DFT results

With r²SCAN, we obtain for SnGeO3 [R3m, rhombohedral] a unit cell volume (hexagonal axes, 15 atoms) of 172.7 Å³.
Calculations on rock-salt NdN with revPBE yield a unit cell volume of 140.1 Å³ and a number of atoms in the cell of 8.
Calculations on L12 Rh3Ti with vdW-DF-cx yield a unit cell volume (4 atoms) of 55.12 Å³.
Calculations on In2NaAgS4 [I-42m, tetragonal] with PBEsol yield a unit cell volume (16 atoms) of 398.9 Å³ and a volume per atom of 24.93 Å³.
With r²SCAN, we obtain for InKRb2IBr3 [Pm, monoclinic] a cell volume of 327.7 Å³, a number of formula units Z of 1 and a volume per atom of 40.97 Å³.
Calculations on Mo2ScB6 [P6/mmm, hexagonal] with r²SCAN-L yield a volume of the conventional unit cell (Z = 1) of 81.26 Å³.
With vdW-DF2, we obtain for CaS3 [Aea2, orthorhombic] a cell volume V of 382.9 Å³, a number of formula units Z of 4 and a volume per atom of 23.93 Å³.
With HSE06, we obtain for Tl2AgIrCl6 [P-3m1] a volume of the unit cell (Z = 1) of 296.3 Å³.
With PET-OMat-S (machine-learned potential), we obtain for CdScLaMg [F-43m, cubic] a volume of the conventional unit cell (Z = 4) of 429.7 Å³.
With rev-vdW-DF2, we obtain for AsTe2 [C2/m, monoclinic] a unit cell volume (24 atoms) of 735.7 Å³ and a volume per atom of 30.65 Å³.
Calculations on Cs2LiNbS4 [Fddd] with r²SCAN+rVV10 yield a unit cell volume of 2021 Å³, a number of atoms in the cell of 64 and a volume per atom of 31.58 Å³.
With r²SCAN, we obtain for rock-salt TiN [Fm-3m, cubic] a cell volume V of 75.84 Å³ and a number of formula units Z of 4.
With HSE12s, we obtain for La3O2S [P-3m1, trigonal] a volume of the conventional unit cell (6 atoms) of 116.1 Å³.
With PET-OMAD-S+D3(BJ) (machine-learned potential), we obtain for YSc2N3 [P-3m1] a unit-cell volume (Z = 1) of 71.23 Å³.
Calculations on V4Pd4AgAu3 [C2] with MACE-MPA-0 (machine-learned potential) yield a volume of the unit cell (Z = 2) of 371.4 Å³.
Calculations on Sc4HgSb4S [R3m, rhombohedral] with PBEsol yield a unit cell volume (hexagonal axes, Z = 3) of 981.8 Å³.